First-principles data

CrHPO3·2H2O (P212121, No. 19) | r2SCAN+U | volume: 9.7 Å3/atom
τ-Ni21Sn2B6 | r2SCAN meta-GGA | mean net atomic charge of Ni from Bader analysis: 0.02 e | mean net atomic charge of Sn from Bader analysis: 0.68 e | mean net atomic charge of B from Bader analysis: -0.30 e
TaNbN (P4/nmm) | Eliashberg theory (on r2SCAN's linear response, with PBEsol's spin-orbit correction) | linear specific heat coefficient γel (r2SCAN, incl. any SOC correction): 5.33 mJ/(mol K²) | superconducting transition temperature from anisotropic Eliashberg theory in r2SCAN, including any correction for spin-orbit coupling: 3.7 K | electron-phonon coupling parameter λel-ph: 0.574 | Tc from the isotropic Eliashberg equations using r2SCAN with any SOC correction applied: 2.7 K | relative spread of the superconducting gap over the Fermi surface (r2SCAN, with any SOC correction): 101 % | clean-limit λL (r2SCAN, SOC-corrected where applicable): 46 nm
LaCuS2 (P21/c, No. 14), conduction-band electrons | r2SCAN + SOC | Seebeck coefficient at 900 K and a carrier concentration of 1e+18 cm⁻³: -680 μV K⁻¹ | Seebeck coefficient at 900 K and a carrier concentration of 1e+19 cm⁻³: -483 μV K⁻¹ | Seebeck coefficient at 900 K and a carrier concentration of 1e+20 cm⁻³: -294 μV K⁻¹ | Seebeck coefficient at 900 K and a carrier concentration of 1e+21 cm⁻³: -137 μV K⁻¹
Li2CdSiS4 (Pmn21), S vacancy, site 4b at 0.22 0.83 0.88 | HSE06 hybrid DFT (remark: further charges may be stable) | trap level Et − Ev (+2/+1): 1.69 eV | trap depth Ec − Et (+2/+1): 2.17 eV | trap level Et − Ev (+1/0): 1.73 eV | trap depth Ec − Et (+1/0): 2.14 eV | trap level Et − Ev (0/−1): 3.59 eV | trap depth Ec − Et (0/−1): 0.28 eV
Ni2AuGa2 (P4/mbm, No. 127) | r2SCAN meta-GGA | optical dielectric constant (real part, 633 nm): 1.6 | imaginary part of the dielectric function at 633 nm: 24
KNaV4O9·2H2O (C2/c) | r2SCAN+U shifted to the HSE06 gap | refractive index n for 589 nm light polarised nearly normal to the b–c plane: 1.71 | refractive index (589 nm, 5° from c): 1.73 | refractive index for 589 nm light polarised parallel to the b-axis: 1.92
Hf2FePtBi2 (I-42d, No. 122) | r2SCAN meta-GGA | max. phonon frequency: 272 1/cm | highest Γ-point LO phonon wavenumber: 268 1/cm | ⟨ωph⟩: 136 1/cm | Debye temperature from the first moment of the phonon density of states: 261 K | widest phononic band gap: 40 1/cm | vibrational zero-point energy: 25.3 meV/atom
Y5RuZn4 (P4/mmm) | r2SCAN meta-GGA | elastic shear modulus: 37.6 GPa | Young's modulus: 96.3 GPa | Poisson's ratio ν: 0.28 | density: 6.08 g/cm^3 | K: 72.3 GPa | A^U: 0.26
Y2Pt9Sb (P4/mmm, No. 123) | r2SCAN meta-GGA | density of states at the Fermi level: 0.45 per eV per atom
AuIn2Te (R-3m) | r2SCAN+rVV10 | mean net atomic charge of Au from Bader analysis: -0.81 e | mean net atomic charge of In from Bader analysis: 0.73 e | mean net atomic charge of Te from Bader analysis: -0.65 e
NaInO2 (I-42d, No. 122) | HSE06 hybrid DFT (remark: doubtful: it relaxed to a cell whose proportions differ from the given one's by over 8%) | lowest optical phonon frequency at Γ (imaginary shown as negative): 145.2 1/cm
Sr3Cu2Cd2As4 (P-3m1, No. 164) | r2SCAN meta-GGA | 3d orbital population per Cu atom (occupied states): 9.8 | centroid of the occupied Cu 3d PDOS (E_VBM = 0): -3.01 eV | 4d orbital population per Cd atom (occupied states): 10 | centroid of the occupied Cd 4d PDOS (E_VBM = 0): -9.47 eV | 4s orbital population per As atom (occupied states): 1.8 | centroid of the occupied As 4s PDOS (E_VBM = 0): -11.14 eV
CsCuZrS3 (Cmcm, No. 63) | rVV10 | enthalpy of formation: -1.36 eV/atom
ScRhSi (Pnma, No. 62) | r2SCAN meta-GGA | 450 nm reflectance: 46 % | 550 nm reflectance: 50 % | 633 nm reflectance: 47 % | 650 nm reflectance: 47 %
Rb3Pb2CeS6 (C2/m, No. 12) | r2SCAN+rVV10 | volume-normalized absorption cross section of a small nanosphere in water (400–700 nm): 6.3 μm²/μm³ | volume-normalized absorption cross section of a small nanosphere in water (700–1350 nm): 4.5 μm²/μm³
Rb2CdF2Cl2 (I4/mmm, No. 139), (100) slab, slab thickness = 6.9 Å | GGA-PBEsol | computed minimum vertical band gap: 3.612 eV
CaIn2Ga2 (I4/mmm, No. 139) | r2SCAN meta-GGA | elastic shear modulus: 13.0 GPa | Young's modulus: 35.9 GPa | Poisson's ratio ν: 0.38 | density: 5.73 g/cm^3 | K: 51.2 GPa | A^U: 7.2
a-Hf16.67O66.67Si16.67, point defect Mn(Si) | HSE06 hybrid DFT (remark: this method failed its lab check; a learned potential made the glass) | SD of the (+1/0) level above EV over sites: 0.39 eV | SD of the (0/-1) level above EV over sites: 0.60 eV | SD of the (-1/-2) level above EV over sites: 0.65 eV
Na2Mn(CO3)2 (R-3, No. 148) | r2SCAN+U | average spin moment per Mn atom including induced moments: 5 μ_B
Cr2CoB2 (P4/mbm, No. 127), (101) slab, slab thickness = 9.1 Å | GGA-PBEsol (remark: doubtful) | vacuum work function: 4.47 eV
LaPd2Ga (Pnma, No. 62) | r2SCAN meta-GGA | bulk modulus: 100 GPa
Sc2Pt2Ga3Sn (Cm, No. 8) | r2SCAN meta-GGA | electronic density of states N(EF) with SO coupling: 0.25 per eV per atom
Hg3Bi4Sb2 (P-1), (011) surface, ending in half a plane of Hg over Bi2Sb, pattern: 1 of 2 that end so | r2SCAN+rVV10 | vacuum work function: 4.23 eV
Sn2OF2 (C2/m, No. 12) | r2SCAN+rVV10 shifted to the HSE06 gap | static refractive index n(0): 2.13 | ε_inf: 4.55 | refractive index at 589 nm: 2.26 | Δn(λ → ∞): 0.034 | birefringence value (Δn) at λ = 589 nm: 0.043 | Abbe coefficient: 11
Sm3Co2Ge3 (Cmcm), (041) surface, no spin | GGA-PBEsol | surface energy: 1.10 J m⁻²
BiCmCl6 (C2, No. 5) | HSE06 hybrid DFT | computed Eg: 5.00 eV
C8H13Br2NO4 (P21, No. 4) | r2SCAN+rVV10 | enthalpy of formation: -0.26 eV/atom
ScZnIn (P-62m, No. 189) | r2SCAN meta-GGA | enthalpy of formation: -0.41 eV/atom
YAu2Al2 (P4/nmm, No. 129) | r2SCAN meta-GGA | elastic shear modulus: 40.2 GPa | Young's modulus: 108 GPa | Poisson's ratio ν: 0.34 | density: 9.16 g/cm^3 | K: 113 GPa | A^U: 0.17
IrNi4Zn5 (P4/mmm, No. 123), (110) slab, slab thickness = 6.2 Å | GGA-PBEsol (remark: doubtful) | density of states within about 0.2 eV of the Fermi energy: 0.670 states/eV per atom
Cr2AlC (R-3m, No. 166) | r2SCAN meta-GGA | average frequency weighted by the Cr partial VDOS: 258 1/cm | average frequency weighted by the Al partial VDOS: 240 1/cm | average frequency weighted by the C partial VDOS: 614 1/cm